## Cu1 Ni1 O6 Te1 (#102)
r2SCAN+U results
ωp: 0.30 eV
√⟨v_F²⟩: 1.11 ×10⁵ m/s
electrical resistivity times electron MFP: 689 ×10⁻¹⁶ Ω m²
min. plasma freq.: 0.29 eV
maximum plasma frequency: 0.31 eV
ρλ product along the best axis: 635 ×10⁻¹⁶ Ω m²

## Ga16 Mg13 (#217)
DFT-r2SCAN results
ωp: 3.82 eV
√⟨v_F²⟩: 5.47 ×10⁵ m/s
electrical resistivity times electron MFP: 20.5 ×10⁻¹⁶ Ω m²